First-principles data

At the r²SCAN level, YCa (P3m1, #156) shows a plasma frequency of 1.23 eV, a rms Fermi velocity of 2.22 ×10⁵ m/s, a resistivity times mean free path of 79.7 ×10⁻¹⁶ Ω m², a lowest plasma frequency of 0.50 eV, a highest plasma frequency of 1.47 eV and a resistivity times mean free path along best axis of 57.6 ×10⁻¹⁶ Ω m².
According to r²SCAN+rVV10 with HSE06 band edges, P63/mmc InSe(0001) on Pm-3m BaZrO3(100) has a valence offset (film less substrate) of 0.629 eV and a conduction offset (film less substrate) of -2.93 eV.
At the r²SCAN level, a (10-10)-oriented surface of GaFe3Si2 (P6/mmm, #191) (remark: on the FeGa side of (10−10), next to Fe and Ga) shows an energy of H2's fragments side by side in r2SCAN of -0.57 eV.
According to r²SCAN+rVV10, Sr2GaAlSe5 (Cmc21) has a field gradient Vzz (Ga) of 3.80 ×10²¹ V/m², a field gradient's asymmetry (Ga) of 0.76, a quadrupole coupling size (Ga) of 15.7 MHz, a highest NQR line (Ga) of 8.59 MHz, a field gradient Vzz (Al) of 0.71 ×10²¹ V/m² and a field gradient's asymmetry (Al) of 0.60.
At the r²SCAN level, NiSbAs (P2/m, #10) shows a states at the Fermi level of 0.39 per eV per atom.
According to r²SCAN, MnCoTlS3 (P21/m, #11) has a net magnetic moment of 0.00 μB/atom.
According to SevenNet-0 (machine-learned potential), SrGeF6 (strontium hexafluorogermanate) (Fm-3m, #225) ((111)-plane biaxial strain: -2.4%) has a volume of 18.8 Å³/atom.
At the r²SCAN+rVV10 level, Pt3CuGe4 (Pm) shows a shear modulus of 53 GPa and a Young's modulus of 141 GPa.
According to r²SCAN, La(BF4)3 (P63/m) has a vibrational free energy (50 K) of 81 meV/atom, a vibrational free energy (100 K) of 78 meV/atom, a vibrational free energy (200 K) of 66 meV/atom, a vibrational free energy (298 K) of 46 meV/atom, a vibrational free energy (600 K) of -46 meV/atom and a vibrational free energy (1000 K) of -221 meV/atom.
At the r²SCAN+rVV10 level, Ce2PCl2 (P-3m1, #164) shows a net magnetic moment of 0.44 μB/atom.
At the r²SCAN level, Cs2SrTe2O6 (R-3m, #166) shows a nearest neighbours (Te–O) of 1.86 Å, a nearest neighbours (Sr–O) of 2.54 Å and a nearest neighbours (Cs–O) of 3.14 Å.
According to r²SCAN+rVV10 with HSE06 band edges, Zn vacancy in CdZn3Te4 (P-43m) (in the growth that favours it most) (remark: further charges may be stable) has a formation energy with Fermi level in mid gap of 0.53 eV.
At the r²SCAN level, Ni3BaGe2 (P63/mmc, #194) shows a states at the Fermi level per eV per atom of its element (Ba 5d) of 0.52, a states at the Fermi level per eV per atom of its element (Ni 3d) of 0.61, a states at the Fermi level per eV per atom of its element (Ge 4s) of 0.036 and a states at the Fermi level per eV per atom of its element (Ge 4p) of 0.31.
According to r²SCAN, IrPtSn2 (P-3m1) has a formation energy of -0.45 eV/atom.
At the PBEsol level, AlLaPbS4 (P21/m, #11) shows a calculated band gap of 1.91 eV.
At the r²SCAN level, ZnIr2RuMg2Y3 (Amm2, #38) shows an elastic constant (C11) of 139 GPa, an elastic constant (C12) of 86.1 GPa, an elastic constant (C13) of 93.3 GPa, an elastic constant (C22) of 152 GPa, an elastic constant (C23) of 62.9 GPa and an elastic constant (C33) of 143 GPa.
At the r²SCAN level, Pd2Zr2Sc (P4/mbm, #127) shows a calculated band gap of 0.00 eV.
At the r²SCAN level, Sn4RuSc (I4/mcm, #140) shows a quadrupole coupling size (Ru) of 18.1 MHz, a highest NQR line (Ru) of 5.43 MHz, a field gradient Vzz (Sn) of -10.9 ×10²¹ V/m² and a field gradient's asymmetry (Sn) of 0.25.
According to PBEsol, InAg2 (Cmcm, #63) has a volume of 18.3 Å³/atom.
At the r²SCAN+rVV10 level, glassy Ta0.85La0.15O2.35 (remark: a learned potential made the glass) shows a density of 7.338 g/cm³, a Young's modulus of 82.197 GPa, a mean coordination of the cations of 5.872, a mean bond length of 2.062 Å and a formation energy of -3.141 eV/atom.
At the r²SCAN level, glassy Ni0.55Zr0.26W0.09N0.1 (remark: a learned potential made the glass) shows a density of 9.027 g/cm³ and a formation energy of -0.376 eV/atom.
According to r²SCAN+U, Ni4CaO6 (Cmcm, #63) has a shear modulus of 63.8 GPa, a Young's modulus of 170 GPa, a Poisson ratio of 0.33, a density of 5.69 g/cm³, a hydrostatic bulk modulus of 170 GPa and a universal anisotropy index of 0.80.
According to r²SCAN with HSE06 band edges, a gallium vacancy defect (Vac_Ga) in Ga3ZnON3 (P1, #1) (position 1a, x/a = 0.5, y/b = 0.0, z/c = 0.51) (remark: further charges may be stable) has a zero phonon line (electron capture at charge +1) of 1.38 eV and a relaxation energy (electron capture at charge +1) of 1.44 eV.
According to r²SCAN, Fe3CoGa (Cm) has a nearest neighbours (Fe–Co) of 2.37 Å, a nearest neighbours (Fe–Fe) of 2.40 Å, a nearest neighbours (Co–Ga) of 2.45 Å and a nearest neighbours (Fe–Ga) of 2.46 Å.
At the r²SCAN level, Na3PS3 (P213, #198) shows a mean electron effective mass of 2.50 m_e.
According to r²SCAN, Y2Hf3Ge4 (P41212) has a field gradient Vzz (Y) of -2.20 ×10²¹ V/m² and a field gradient's asymmetry (Y) of 0.16.
At the HSE06 level, Ca2GeO4 (calcium orthogermanate) (Fddd, #70) shows a calculated band gap of 5.40 eV.
At the r²SCAN level, MgCa2S3 (P-3m1, #164) (at T = 600 K) shows a median free path (heat carriers) of 6.8 nm, a median speed (heat carriers) of 3.3 km/s and a median lifetime (heat carriers) of 2.0 ps.
At the r²SCAN level, 2H-copper aluminum oxide (P63/mmc, #194) shows a nearest neighbours (Cu–O) of 1.86 Å and a nearest neighbours (Al–O) of 1.90 Å.
At the r²SCAN level, alpha-quartz GeO2 (P3121) shows an electron Frohlich coupling of 1.58, an electron polaron binding of 114 meV, an electron polaron mass of 0.56 m_e and a mean longitudinal polar phonon of 71 meV.
According to r²SCAN, a (11-20)-oriented surface of SnCuNd3S7 (P63, #173) (outermost layer Nd, subsurface a half-occupied layer of Nd and 2 S) has a surface energy of 0.86 J/m2.
At the r²SCAN level, SnHgF6 (R-3, #148) shows a distance to the next valence band of 0.00 eV.